[PBE] rhombohedral AuSbS2 (space group R-3m): unit-cell volume (hexagonal axes) = 253.0 Å³, number of formula units Z = 3
[r2SCAN+D3(BJ)+SOC] tetragonal Hf4Zr (space group I4/m): unit-cell volume = 222.2 Å³, number of formula units Z = 2
[PBEsol] cubic MgScCuSn (space group F-43m): conventional cell volume = 299.9 Å³, number of formula units Z = 4
[r2SCAN] cubic Mg6ZrS8 (space group Fm-3m): unit cell volume = 1132 Å³, number of formula units Z = 4
[rev-vdW-DF2] monoclinic Zr3SOSe3Te (space group Cm): volume of the conventional unit cell (Z = 2) = 447.3 Å³
[r2SCAN] orthorhombic BaAl2NF5 (space group Immm): unit-cell volume = 239.6 Å³, number of atoms in the cell = 18, volume per atom = 13.31 Å³
[LAK] MgZrBi (space group P4/nmm): volume of the unit cell = 153.8 Å³, number of formula units Z = 2
[HSE06+D3] BiSbS4 (space group Cm): unit cell volume = 577.9 Å³, number of formula units Z = 4